Computed values

Cmce LaOS(110) on Fm-3m SrS(100), fit 2 | r2SCAN+rVV10 | work of separation per unit area: 0.553 J/m² | minimum atom–atom distance between film and substrate: 2.50 Å | interfacial dipole shift: -0.537 eV
cubic RuSi(110)/monoclinic Nb2O5(001) junction | r2SCAN+rVV10 | work of separation per unit area: 1.08 J/m² | minimum atom–atom distance between film and substrate: 1.70 Å | interfacial dipole shift: 0.0830 eV
cubic PbTe(100)/tetragonal InGaSb2(100) [zincblende (110)] junction | r2SCAN+rVV10 | work of separation per unit area: 0.37 J/m² | minimum atom–atom distance between film and substrate: 2.84 Å
Re(0001) in contact with X1 oxyorthosilicate-structured La2SiO5(−101) | r2SCAN+rVV10 (remark: this method failed a lab check: a work of adhesion's change between two substrates) | interface separation energy: 1.22 J/m² | interfacial work of adhesion (bounded above by 2γ of the metal): 1.22 J/m² | equilibrium contact angle: 128 deg
hexagonal Nd2O3(01-11)/cubic Si(111) junction, lattice match 2 | r2SCAN+rVV10 | work of separation per unit area: 2.35 J/m² | minimum atom–atom distance between film and substrate: 1.69 Å | interfacial dipole shift: -2.05 eV
P21/m In6S7(001) on Immm LiC(112) | r2SCAN+rVV10 | work of separation per unit area: 0.416 J/m² | minimum atom–atom distance between film and substrate: 1.68 Å | interfacial dipole shift: 1.25 eV
Cmcm TiSi2(010) on P4/n SrBr2(001) | r2SCAN+rVV10 (remark: this method failed a lab check: work of separation) | work of separation per unit area: 0.67 J/m²
monoclinic Cu2SnS3(010)/cubic AlP(110) junction | r2SCAN+rVV10 | work of separation per unit area: 1.92 J/m² | minimum atom–atom distance between film and substrate: 2.25 Å | interfacial dipole shift: 0.326 eV
tetragonal BaTiO3(100)/tetragonal ZrO2(001) junction | r2SCAN+rVV10 | work of separation per unit area: 1.51 J/m² | minimum atom–atom distance between film and substrate: 1.92 Å
AgMg(110) in contact with α-MoB-structured WB(110) | r2SCAN+rVV10 | interface separation energy: 2.41 J/m² | interfacial work of adhesion (bounded above by 2γ of the metal): 2.18 J/m² | equilibrium contact angle: 0 deg | interfacial spacing d: 2.06 Å
cubic TaC(100)/cubic Rb2O(100) junction | r2SCAN+rVV10 (remark: this method failed a lab check: work of separation) | work of separation per unit area: 0.415 J/m²
hexagonal InN(0001)A/rhombohedral Bi2Se3(0001) junction | r2SCAN+rVV10 | work of separation per unit area: 0.96 J/m² | minimum atom–atom distance between film and substrate: 1.84 Å | interfacial dipole shift: -0.61 eV
tetragonal CdZnTe2(001) [zincblende (100)]/tetragonal BaHfN2(001) junction | r2SCAN+rVV10 | work of separation per unit area: 0.91 J/m² | minimum atom–atom distance between film and substrate: 1.91 Å | interfacial dipole shift: 2.72 eV
orthorhombic Ba2ZnAs2(110)/orthorhombic MoO3(100) junction | r2SCAN+rVV10 | work of separation per unit area: 1.48 J/m² | minimum atom–atom distance between film and substrate: 2.59 Å | interfacial dipole shift: -4.61 eV
fcc Pd(110)/trigonal La2O3(01-11) junction | r2SCAN+rVV10 (remark: this method failed a lab check: work of separation) | work of separation per unit area: 1.44 J/m²
tetragonal NbO2(100)/SiC(110) (F-43m) junction | r2SCAN+rVV10 | work of separation per unit area: 2.55 J/m² | minimum atom–atom distance between film and substrate: 1.68 Å | interfacial dipole shift: -1.28 eV
fcc Cu(111)/orthorhombic BaSi2O5(100) junction | r2SCAN+rVV10 (remark: this method failed a lab check: work of separation) | work of separation per unit area: 0.360 J/m²
cubic CoSi2(110)/orthorhombic YFeO3(100) junction | r2SCAN+rVV10 (remark: this method failed a lab check: work of separation) | work of separation per unit area: 2.14 J/m²
TiSi2(010) (Fddd)/rhombohedral PdCoO2(01-15) junction | r2SCAN+rVV10 | work of separation per unit area: 3.36 J/m² | minimum atom–atom distance between film and substrate: 1.70 Å | contact potential difference (CPD): 0.273 eV
cubic RbF(100)/orthorhombic La3TaO7(100) junction | r2SCAN+rVV10 | work of separation per unit area: 0.68 J/m² | minimum atom–atom distance between film and substrate: 2.47 Å | interfacial dipole shift: 0.31 eV
orthorhombic HfSi(210)/orthorhombic AlGaN2(100) [wurtzite (11-20)] junction | r2SCAN+rVV10 (remark: this method failed a lab check: work of separation) | work of separation per unit area: 2.21 J/m²
orthorhombic YAlO3(001)/cubic BaSnO3(110) junction, lattice match 2 | r2SCAN+rVV10 | work of separation per unit area: 2.03 J/m² | minimum atom–atom distance between film and substrate: 1.83 Å | interfacial dipole shift: 0.719 eV
NiAl(110) in contact with Ta-terminated TaN(10−11) (tungsten carbide type) | r2SCAN+rVV10 | interface separation energy: 3.53 J/m² | interfacial work of adhesion (bounded above by 2γ of the metal): 3.53 J/m² | equilibrium contact angle: 40.0 deg | interfacial spacing d: 2.31 Å
cubic PtSn2(110)/trigonal Si3N4(10-10) junction | r2SCAN+rVV10 (remark: this method failed a lab check: work of separation) | work of separation per unit area: 1.63 J/m²
CoAl(110) in contact with rock salt-structured TiN(110) | r2SCAN+rVV10 | interface separation energy: 2.97 J/m² | interfacial work of adhesion (bounded above by 2γ of the metal): 2.97 J/m² | equilibrium contact angle: 83.5 deg | interfacial spacing d: 1.94 Å
cubic LaRh2(100)/tetragonal BaSrTi2O6(110) [perovskite (100)] junction | r2SCAN+rVV10 (remark: this method failed a lab check: work of separation) | work of separation per unit area: 2.16 J/m²
monoclinic Pt3Si(11-1)/monoclinic MoO2(010) junction | r2SCAN+rVV10 | work of separation per unit area: 1.98 J/m² | minimum atom–atom distance between film and substrate: 1.66 Å | contact potential difference (CPD): -0.775 eV
cubic ZrO2(110)/tetragonal K2PdCl4(201) junction | r2SCAN+rVV10 | work of separation per unit area: 0.52 J/m² | minimum atom–atom distance between film and substrate: 2.59 Å | interfacial dipole shift: 0.86 eV
fcc Pt(111)/CrB-type TaB(010) junction, lattice match 3 | r2SCAN+rVV10 | work of separation per unit area: 6.24 J/m² | minimum atom–atom distance between film and substrate: 2.52 Å | contact potential difference (CPD): 1.43 eV
cubic CuI(100)/tetragonal CdSnP2(100) junction, lattice match 3 | r2SCAN+rVV10 | work of separation per unit interface area: 1.01 J/m² | d_min across the interface: 2.18 Å | potential step due to the interface dipole: 0.71 eV
ilmenite-type CaSnO3(0001)/hexagonal GaS(0001) junction | r2SCAN+rVV10 | work of separation per unit area: 0.299 J/m² | minimum atom–atom distance between film and substrate: 2.97 Å | interfacial dipole shift: -0.269 eV
tetragonal HfSiS(001)/hexagonal Mg3BN3(10-12) junction | r2SCAN+rVV10 (remark: this method failed a lab check: work of separation) | work of separation per unit area: 1.15 J/m²